Calculated properties

CoLaN$_3$ in P-1 | r2SCAN | constant-volume heat capacity at 50 K 24.0 J/(mol K) | constant-volume heat capacity at 100 K 49.5 J/(mol K) | constant-volume heat capacity at 200 K 78.5 J/(mol K) | constant-volume heat capacity at 298 K 94.0 J/(mol K) | constant-volume heat capacity at 600 K 111.5 J/(mol K) | constant-volume heat capacity at 1000 K 118.5 J/(mol K)
CuEuSb in P6$_3$/mmc | r2SCAN | constant-volume heat capacity at 50 K 37.8 J/(mol K) | constant-volume heat capacity at 100 K 60.3 J/(mol K) | constant-volume heat capacity at 200 K 70.5 J/(mol K) | constant-volume heat capacity at 298 K 72.9 J/(mol K) | constant-volume heat capacity at 600 K 74.4 J/(mol K) | constant-volume heat capacity at 1000 K 74.7 J/(mol K)
NiAgF$_3$ in Cmcm | r²SCAN+U | constant-volume heat capacity at 50 K 27.0 J/(mol K) | constant-volume heat capacity at 100 K 60.0 J/(mol K) | constant-volume heat capacity at 200 K 96.5 J/(mol K) | constant-volume heat capacity at 298 K 110.0 J/(mol K) | constant-volume heat capacity at 600 K 120.5 J/(mol K) | constant-volume heat capacity at 1000 K 123.0 J/(mol K)
Ca$_6$GeO$_8$ in Fm-3m | r2SCAN | constant-volume heat capacity at 50 K 26 J/(mol K) | constant-volume heat capacity at 100 K 108 J/(mol K) | constant-volume heat capacity at 200 K 243 J/(mol K) | constant-volume heat capacity at 298 K 303 J/(mol K) | constant-volume heat capacity at 600 K 354 J/(mol K) | constant-volume heat capacity at 1000 K 366 J/(mol K)
ZnNaP in P4/nmm | r2SCAN | constant-volume heat capacity at 50 K 19.2 J/(mol K) | constant-volume heat capacity at 100 K 45.6 J/(mol K) | constant-volume heat capacity at 200 K 64.8 J/(mol K) | constant-volume heat capacity at 298 K 69.9 J/(mol K) | constant-volume heat capacity at 600 K 73.5 J/(mol K) | constant-volume heat capacity at 1000 K 74.4 J/(mol K)
double perovskite PtNiLa$_2$O$_6$ | r²SCAN+U | constant-volume heat capacity at 50 K 37 J/(mol K) | constant-volume heat capacity at 100 K 93 J/(mol K) | constant-volume heat capacity at 200 K 166 J/(mol K) | constant-volume heat capacity at 298 K 202 J/(mol K) | constant-volume heat capacity at 600 K 235 J/(mol K) | constant-volume heat capacity at 1000 K 244 J/(mol K)
InAsO$_4$·H$_2$O in P-1 | r2SCAN | constant-volume heat capacity at 50 K 24.3 J/(mol K) | constant-volume heat capacity at 100 K 61.2 J/(mol K) | constant-volume heat capacity at 200 K 111.6 J/(mol K) | constant-volume heat capacity at 298 K 142.2 J/(mol K) | constant-volume heat capacity at 600 K 182.7 J/(mol K) | constant-volume heat capacity at 1000 K 199.8 J/(mol K)
SrCuO$_4$ in P-1 | r2SCAN | constant-volume heat capacity at 50 K 22.8 J/(mol K) | constant-volume heat capacity at 100 K 56.4 J/(mol K) | constant-volume heat capacity at 200 K 96.6 J/(mol K) | constant-volume heat capacity at 298 K 116.4 J/(mol K) | constant-volume heat capacity at 600 K 138.0 J/(mol K) | constant-volume heat capacity at 1000 K 145.2 J/(mol K)
B2 W$_{0.5}$Mo$_{0.5}$ (WMo) | r2SCAN | constant-volume heat capacity at 50 K 9.8 J/(mol K) | constant-volume heat capacity at 100 K 29.0 J/(mol K) | constant-volume heat capacity at 200 K 43.0 J/(mol K) | constant-volume heat capacity at 298 K 46.6 J/(mol K) | constant-volume heat capacity at 600 K 49.0 J/(mol K) | constant-volume heat capacity at 1000 K 49.6 J/(mol K)
Hg2CdTe2S in Cmc21 | r²SCAN+rVV10 | constant-volume heat capacity at 50 K 79.8 J/(mol K) | constant-volume heat capacity at 100 K 117.0 J/(mol K) | constant-volume heat capacity at 200 K 139.2 J/(mol K) | constant-volume heat capacity at 298 K 144.6 J/(mol K) | constant-volume heat capacity at 600 K 148.2 J/(mol K) | constant-volume heat capacity at 1000 K 149.4 J/(mol K)
YAsSe in Pnma | r2SCAN | constant-volume heat capacity at 50 K 23.1 J/(mol K) | constant-volume heat capacity at 100 K 51.9 J/(mol K) | constant-volume heat capacity at 200 K 67.8 J/(mol K) | constant-volume heat capacity at 298 K 71.7 J/(mol K) | constant-volume heat capacity at 600 K 74.1 J/(mol K) | constant-volume heat capacity at 1000 K 74.4 J/(mol K)
AlSbO$_3$ in R-3 | r²SCAN+rVV10 | constant-volume heat capacity at 50 K 11.0 J/(mol K) | constant-volume heat capacity at 100 K 30.0 J/(mol K) | constant-volume heat capacity at 200 K 65.5 J/(mol K) | constant-volume heat capacity at 298 K 88.0 J/(mol K) | constant-volume heat capacity at 600 K 113.0 J/(mol K) | constant-volume heat capacity at 1000 K 120.0 J/(mol K)
barium cuprate (BaCuO2) in Cmcm | r2SCAN | constant-volume heat capacity at 50 K 22.8 J/(mol K) | constant-volume heat capacity at 100 K 46.0 J/(mol K) | constant-volume heat capacity at 200 K 74.0 J/(mol K) | constant-volume heat capacity at 298 K 86.0 J/(mol K) | constant-volume heat capacity at 600 K 96.0 J/(mol K) | constant-volume heat capacity at 1000 K 98.4 J/(mol K)
potassium tetraperoxovanadate (K3V(O2)4) in I-42m | r2SCAN | constant-volume heat capacity at 50 K 60 J/(mol K) | constant-volume heat capacity at 100 K 125 J/(mol K) | constant-volume heat capacity at 200 K 198 J/(mol K) | constant-volume heat capacity at 298 K 234 J/(mol K) | constant-volume heat capacity at 600 K 277 J/(mol K) | constant-volume heat capacity at 1000 K 290 J/(mol K)
PtMgPr in P-62m | r2SCAN | constant-volume heat capacity at 50 K 34.2 J/(mol K) | constant-volume heat capacity at 100 K 55.5 J/(mol K) | constant-volume heat capacity at 200 K 68.4 J/(mol K) | constant-volume heat capacity at 298 K 71.7 J/(mol K) | constant-volume heat capacity at 600 K 74.1 J/(mol K) | constant-volume heat capacity at 1000 K 74.4 J/(mol K)
aluminum chloride (AlCl3) in C2/m | r²SCAN+rVV10 | constant-volume heat capacity at 50 K 18.0 J/(mol K) | constant-volume heat capacity at 100 K 46.8 J/(mol K) | constant-volume heat capacity at 200 K 77.6 J/(mol K) | constant-volume heat capacity at 298 K 88.4 J/(mol K) | constant-volume heat capacity at 600 K 96.8 J/(mol K) | constant-volume heat capacity at 1000 K 98.8 J/(mol K); vs expt.: heat capacity = 89.1 J/(mol K) (monoclinic, D0_15 type, 298 K)
ordered SrSe$_{0.25}$S$_{0.75}$ in P4/mmm | r²SCAN+rVV10 | constant-volume heat capacity at 50 K 15.6 J/(mol K) | constant-volume heat capacity at 100 K 33.8 J/(mol K) | constant-volume heat capacity at 200 K 44.8 J/(mol K) | constant-volume heat capacity at 298 K 47.4 J/(mol K) | constant-volume heat capacity at 600 K 49.2 J/(mol K) | constant-volume heat capacity at 1000 K 49.6 J/(mol K)
In$_2$Nd$_2$BaO$_7$ in P4$_2$/mnm | r2SCAN | constant-volume heat capacity at 50 K 55 J/(mol K) | constant-volume heat capacity at 100 K 131 J/(mol K) | constant-volume heat capacity at 200 K 215 J/(mol K) | constant-volume heat capacity at 298 K 252 J/(mol K) | constant-volume heat capacity at 600 K 286 J/(mol K) | constant-volume heat capacity at 1000 K 294 J/(mol K)
β-selenium dioxide (SeO2) | r²SCAN+rVV10 | constant-volume heat capacity at 50 K 13.2 J/(mol K) | constant-volume heat capacity at 100 K 28.2 J/(mol K) | constant-volume heat capacity at 200 K 46.5 J/(mol K) | constant-volume heat capacity at 298 K 56.4 J/(mol K) | constant-volume heat capacity at 600 K 68.4 J/(mol K) | constant-volume heat capacity at 1000 K 72.3 J/(mol K); vs expt.: SeO2 (tetragonal, P42/mbc): heat capacity = 58.1 J/(mol K) (298.15 K)
pyrochlore mercury pyroantimonate (Hg2Sb2O7) | r2SCAN | constant-volume heat capacity at 50 K 46 J/(mol K) | constant-volume heat capacity at 100 K 100 J/(mol K) | constant-volume heat capacity at 200 K 175 J/(mol K) | constant-volume heat capacity at 298 K 214 J/(mol K) | constant-volume heat capacity at 600 K 255 J/(mol K) | constant-volume heat capacity at 1000 K 267 J/(mol K)
ZrTeO5 in C2/c | r2SCAN | constant-volume heat capacity at 50 K 14.0 J/(mol K) | constant-volume heat capacity at 100 K 49.0 J/(mol K) | constant-volume heat capacity at 200 K 100.1 J/(mol K) | constant-volume heat capacity at 298 K 127.4 J/(mol K) | constant-volume heat capacity at 600 K 158.9 J/(mol K) | constant-volume heat capacity at 1000 K 168.7 J/(mol K)
Al$_3$Ni$_5$ in Cmmm | r2SCAN | constant-volume heat capacity at 50 K 24.0 J/(mol K) | constant-volume heat capacity at 100 K 87.2 J/(mol K) | constant-volume heat capacity at 200 K 154.4 J/(mol K) | constant-volume heat capacity at 298 K 176.8 J/(mol K) | constant-volume heat capacity at 600 K 193.6 J/(mol K) | constant-volume heat capacity at 1000 K 197.6 J/(mol K)
WHfCa$_2$O$_6$ in P2$_1$/c | r²SCAN+U | constant-volume heat capacity at 50 K 30 J/(mol K) | constant-volume heat capacity at 100 K 87 J/(mol K) | constant-volume heat capacity at 200 K 163 J/(mol K) | constant-volume heat capacity at 298 K 199 J/(mol K) | constant-volume heat capacity at 600 K 234 J/(mol K) | constant-volume heat capacity at 1000 K 244 J/(mol K)
ZnBa$_2$SbO$_6$ in R-3m | r2SCAN | constant-volume heat capacity at 50 K 53 J/(mol K) | constant-volume heat capacity at 100 K 111 J/(mol K) | constant-volume heat capacity at 200 K 177 J/(mol K) | constant-volume heat capacity at 298 K 208 J/(mol K) | constant-volume heat capacity at 600 K 237 J/(mol K) | constant-volume heat capacity at 1000 K 245 J/(mol K)